crystal & space group & theory & chroma C* & CIE 1976 lightness (L*) & a* & b* component in CIE L*a*b* color space & lowest principal plasma energy [eV] & plasma frequency anisotropy ω$_p$,mid/ω$_p$,max along the principal axes \\
\hline
rhombohedral MnGe$_2$Te$_4$ & R$\bar{3}$m, #166 & r2SCAN & 3 & 71.4 & -1 & -2 & 0.84 & 0.69 \\